TiSi2 (Fm-3m); PET-MAD-S 1.6 (machine-learned potential); unit cell volume: 206.8 Å³; number of atoms in the cell: 12
Pt2BaGeSi (P4/nmm); DFT (r2SCAN); volume of the unit cell (Z = 2): 201.5 Å³; volume per atom: 20.15 Å³
NbTaK2O6 (R3m); hybrid DFT (HSE06); volume of the conventional unit cell (hexagonal axes): 384.3 Å³; number of formula units Z: 3
Nd2Te3 (Pnma); RPBE; cell volume: 682.6 Å³; number of atoms in the cell: 20; volume per atom: 34.13 Å³